First-principles data

compound; symmetry; case; theory; remark; result; experiment
C14H26MgO20S2; P-1; -; r²SCAN+rVV10; -; "nearest neighbours (H–O) 0.96 Å; nearest neighbours (H–C) 1.08 Å; nearest neighbours (C–O) 1.24 Å; nearest neighbours (C–C) 1.38 Å; nearest neighbours (O–S) 1.46 Å; nearest neighbours (Mg–O) 2.05 Å"; -
Sr2TcO4; I4/mmm; (001) surface, 6.4 Å film; r²SCAN+rVV10; doubtful: it includes the strain energy of another functional's geometry; surface energy 0.98 J/m²; -
Ag3HgF7; Cm; -; DFT-HSE06; -; theoretical band gap 0.48 eV; -
ScHfZr4; Immm; -; DFT-r2SCAN; -; "interband ε2 (0.5 eV) 89; interband ε2 (0.75 eV) 57; interband ε2 (1 eV) 40; interband ε2 (1.25 eV) 27; interband ε2 (1.5 eV) 26; interband ε2 (2 eV) 22"; -
CsNdHgSe3; Cmcm; -; r²SCAN+rVV10; -; "highest phonon frequency 196 cm-1; highest longitudinal phonon frequency at gamma 196 cm-1; mean phonon frequency 102 cm-1; Debye temperature of the mean phonon frequency 195 K; widest phonon gap 0 cm-1; zero point energy 18.9 meV/atom"; -
Ruddlesden-Popper SrLa2Al2O7; I4/mmm; N on O's site, site 4e at 0 0 0.3; r²SCAN with HSE06 band edges; further charges may be stable; "transition level above valence band (+3/0) 1.02 eV; transition level below conduction band (+3/0) 3.35 eV; transition level above valence band (0/-1) 1.89 eV; transition level below conduction band (0/-1) 2.48 eV"; -
WIr2; Cmcm; -; DFT-r2SCAN; -; "interband ε2 (3 eV) 29; interband ε2 (5 eV) 14"; -
Cu2ZnSiS2Se2; Fmm2; -; BLYP; doubtful; hole mass (harmonic mean over directions) 0.296 m_e; -
NdTh; R-3m; -; r²SCAN+rVV10; -; "density 9.42 g/cm³; energy above competing phases 22 meV/atom; states at Fermi level 1.28 per eV per atom"; -
MgCd3Zr4Zn4; I4mm; -; SOGGA11; -; energy of formation -0.12 eV per atom; -
MgZn2Te3; Cc; holes; HSE06 with spin–orbit coupling; -; "Seebeck coefficient at 300 K (doping 1e+18 per cm³) 480 μV/K; Seebeck coefficient at 300 K (doping 1e+19 per cm³) 286 μV/K; Seebeck coefficient at 300 K (doping 1e+20 per cm³) 117 μV/K; Seebeck coefficient at 300 K (doping 1e+21 per cm³) 32 μV/K"; -
palladium(II) fluoride; Pa-3; -; DFT-r2SCAN; -; isochoric specific heat at 298 K 0.454 J/(g K); -
tellurium; P212121; Sb substitutional (Sb_Te) (site 2 of 4), 1-in-32 replacement; DFT-r2SCAN; -; substitution energy 0.52 eV; -
BaAu2ZnGa; I-4m2; -; DFT-PBEsol; -; bulk modulus 70 GPa; -
Na3Sr2OsO6; C2/m; -; DFT-HSE06; -; theoretical least direct gap 2.99 eV; -
Ti2MoZn; P4/mmm; -; DFT-r2SCAN; -; "field gradient Vzz (Ti) 1.43 ×10²¹ V/m²; field gradient's asymmetry (Ti) 0.00; quadrupole coupling size (Ti) 8.52 MHz; highest NQR line (Ti) 1.83 MHz; field gradient Vzz (Mo) 8.45 ×10²¹ V/m²; field gradient's asymmetry (Mo) 0.00"; -
ScSn3; Cmcm; -; DFT-r2SCAN; -; "field gradient Vzz (Sc) -0.14 ×10²¹ V/m²; field gradient's asymmetry (Sc) 0.59; quadrupole coupling size (Sc) 0.726 MHz; highest NQR line (Sc) 0.150 MHz"; -
TlMoBr6; P-1; -; r²SCAN+U+rVV10; -; net moment 0.00 μB per atom; -
SbAt3Br2Cl6; P-1; -; r²SCAN+rVV10; -; "field gradient Vzz (Sb) 9.87 ×10²¹ V/m²; field gradient's asymmetry (Sb) 0.60; quadrupole coupling size (Sb) 130 MHz; highest NQR line (Sb) 36.7 MHz; field gradient Vzz (Br) 75.1 ×10²¹ V/m²; field gradient's asymmetry (Br) 0.05"; -
Gd5Lu3O12; I212121; -; r²SCAN and HSE06; -; "electronic permittivity 3.71; ionic permittivity 9.86; refractive index 1.93; birefringence 0.001; reflectance below the gap 0.100; electronic polarisability 34.1 Å³ per formula unit"; -
VFeNi2; P4/mmm; -; DFT-r2SCAN; -; "field gradient Vzz (Ni) -1.32 ×10²¹ V/m²; field gradient's asymmetry (Ni) 0.32; quadrupole coupling size (Ni) 5.19 MHz; highest NQR line (Ni) 2.64 MHz"; -
Ti5MoFe6; Immm; +3.6% axial strain along [100] at fixed cross-section; DFT-PBEsol; doubtful; energy relative to the unstrained cell 13.80 meV/atom; -
monoclinic ZrO2; P21/c; As on Zr's site, in the growth that favours it most; r²SCAN with HSE06 band edges; -; "formation energy with Fermi level at valence band top (charge +1) -0.93 eV; formation energy with Fermi level at valence band top (charge 0) 1.78 eV; formation energy with Fermi level at valence band top (charge -1) 3.69 eV"; -
Hf3Te2; I4/mmm; calculated at 600 K; r²SCAN+rVV10; -; "frequency below which heat is carried (50%) 46 cm-1; frequency below which heat is carried (90%) 116 cm-1"; -
InP/InGaP (68.75% In) heterojunction on In0.6875Ga0.3125P(001); -; -; HSE06 with spin–orbit coupling; -; "electron barrier from the first layer into the second 0.122 eV; hole barrier from the first layer into the second 0.0956 eV; theoretical first layer's gap 1.41 eV; theoretical second layer's gap 1.63 eV"; -
K3EuSi2O7; P63/mmc; -; DFT-r2SCAN; -; density 3.46 g/cm³; K3EuSi2O7 (type A): density 3.41 g/cm³ (single crystal)
ScZrAl2; Pmma; -; DFT-r2SCAN; -; net moment 0.07 μB per atom; -
chalcopyrite BeGeN2; -; C incorporated on the N sublattice (C_N), μ_i fixed by the host's decomposition phases; r²SCAN with HSE06 band edges; -; formation energy with Fermi level in mid gap 2.68 eV; -
CaAuBiSe3(010); P21/m; slab thickness = 4.0 Å; GW (G₀W₀@PBEsol); -; theoretical smallest direct gap 2.766 eV; -
Y4Fe4In; C2/m; -; DFT-r2SCAN; -; "shear modulus 28.9 GPa; Young's modulus 75.3 GPa; Poisson ratio 0.30; density 5.91 g/cm³; hydrostatic bulk modulus 63.2 GPa; universal anisotropy index 0.54"; -
CoPd3; P4/mmm; (100) surface, ending in half a plane of CoPd over 2 Pd; DFT-r2SCAN; -; work function 4.60 eV; -
SrZn2Sb2; P-3m1; 121Sb Mössbauer spectrum; r²SCAN+rVV10; -; "isomer shift against InSb (Sb) 1.34 mm/s; quadrupole coupling (Sb) 2.35 mm/s; field gradient Vzz (Sb) -5.35 ×10²¹ V/m²; field gradient's asymmetry (Sb) 0.00"; -